Computed values

According to r²SCAN with HSE06 band edges, Vac_S in La₃CuO₂S₃ in #62 (Wyckoff position 4c at (0.28, 0.25, 0.71), growth conditions giving the defect its lowest formation energy) has a formation energy for E_F in the middle of the band gap of 1.80 eV.

According to r²SCAN with HSE06 band edges, Al_In in indium aluminum phosphide InAl₂P₃ in #9 (at the chemical potential limit most favorable to the defect) has a formation energy for E_F in the middle of the band gap of 0.09 eV.

According to r²SCAN with HSE06 band edges, Ga_In in indium gallium nitride InGaN₂ in #26 (in equilibrium with the host's decomposition products) has a formation energy for E_F in the middle of the band gap of 0.12 eV.

At the r²SCAN with HSE06 band edges level, Vac_O in yttrium iridium oxide Y₃IrO₆ in #148 (Wyckoff position 18f (0.04, 0.21, 0.4), at the chemical potential limit most favorable to the defect) (remark: further charges may be stable) shows a formation energy for E_F in the middle of the band gap of 3.16 eV.

According to r²SCAN+rVV10 with HSE06 band edges, Geᵢ in In₂GeSe in #122 (at the chemical potential limit most favorable to the defect) (remark: further charges may be stable) has a formation energy for E_F in the middle of the band gap of 1.53 eV.

According to r²SCAN with HSE06 band edges, Hᵢ in copper gold selenide CuAuSe₄ in #11 (at the chemical potential limit most favorable to the defect) has a formation energy for E_F in the middle of the band gap of 1.07 eV.

At the r²SCAN with HSE06 band edges level, Vac_O in garnet-type Ca₃Zn₃Te₂O₁₂ (at the chemical potential limit most favorable to the defect) (remark: further charges may be stable) shows a formation energy for E_F in the middle of the band gap of 1.46 eV.

According to r²SCAN with HSE06 band edges, Al_Zn in zinc gold fluoride ZnAu₂F₈ in #14 (at the chemical potential limit most favorable to the defect) (remark: further charges may be stable) has a formation energy for E_F in the middle of the band gap of 0.79 eV.

According to r²SCAN+rVV10 with HSE06 band edges, Hᵢ in La₃CuSiSe₇ in #173 (at the chemical potential limit most favorable to the defect) (remark: further charges may be stable) has a formation energy for E_F in the middle of the band gap of 1.74 eV.

According to r²SCAN with HSE06 band edges, C_Sn in intermetallic Ba₃Sn₂ in #96 (at the chemical potential limit most favorable to the defect) has a formation energy for E_F in the middle of the band gap of 3.79 eV.

At the r²SCAN with HSE06 band edges level, Vac_Se in scandium selenide Sc₂Se₃ in #12 (most favourable growth environment for this defect, position 4i, (x, y, z) = (0.26, 0, 0.75)) (remark: further charges may be stable) shows a formation energy for E_F in the middle of the band gap of 0.86 eV.

At the r²SCAN with HSE06 band edges level, Mg_Zn in calcite-type ZnCO₃ (at the chemical potential limit most favorable to the defect) shows a formation energy for E_F in the middle of the band gap of -0.09 eV.

According to r²SCAN+rVV10 with HSE06 band edges, Mg on Al's site in Sr2TbAlSe5 in Cmc21 (in the growth that favours it most) has a formation energy for E_F in the middle of the band gap of 0.08 eV.

At the r²SCAN with HSE06 band edges level, S_P in Ag₃Sn₂Si₃P₆ in #217 (at the chemical potential limit most favorable to the defect) shows a formation energy for E_F in the middle of the band gap of 1.34 eV.

According to r²SCAN+rVV10 with HSE06 band edges, Vac_S in chalcostibite CuSbS₂ in #62 (Wyckoff position 4c at (0.12, 0.25, 0.32), growth conditions giving the defect its lowest formation energy) has a formation energy for E_F in the middle of the band gap of 1.72 eV.

At the r²SCAN+rVV10 with HSE06 band edges level, Al_In in indium aluminum antimonide InAl₃Sb₄ in #215 (at the chemical potential limit most favorable to the defect) shows a formation energy for E_F in the middle of the band gap of -0.04 eV.

At the r²SCAN+rVV10 with HSE06 band edges level, S_Ge in GeSiS₃ in #14 (at the chemical potential limit most favorable to the defect) (remark: further charges may be stable) shows a formation energy for E_F in the middle of the band gap of 1.86 eV.

At the r²SCAN with HSE06 band edges level, F on Se's site in Ag5(PO4)Se in P4/nmm (in the growth that favours it most) shows a formation energy for E_F in the middle of the band gap of 1.25 eV.

At the r²SCAN with HSE06 band edges level, Vac_S in Cu₂CdGeSeS₃ in #8 (Wyckoff 2a (0.89, 0, 0.75), at the chemical potential limit that most favors the defect) (remark: further charges may be stable) shows a formation energy for E_F in the middle of the band gap of 1.32 eV.

According to r²SCAN with HSE06 band edges, Vac_O in tetragonal scheelite LuNbO₄ (at the chemical potential limit most favorable to the defect) (remark: further charges may be stable) has a formation energy for E_F in the middle of the band gap of -0.20 eV.

At the r²SCAN with HSE06 band edges level, Vac_In in CuPt-type InGaP₂ (at the chemical potential limit most favorable to the defect) shows a formation energy for E_F in the middle of the band gap of 2.18 eV.

According to r²SCAN with HSE06 band edges, Ba vacancy in 2H-BaNiO3 in P63/mmc (in the growth that favours it most) has a formation energy for E_F in the middle of the band gap of 3.52 eV.

According to r²SCAN+rVV10 with HSE06 band edges, Se on Te's site in Zn2TeSe in I-42d (in the growth that favours it most) has a formation energy for E_F in the middle of the band gap of 0.03 eV.

At the r²SCAN+rVV10 with HSE06 band edges level, Vac_In in AgInP₂Se₆ in #163 (at the chemical potential limit most favorable to the defect) shows a formation energy for E_F in the middle of the band gap of 0.90 eV.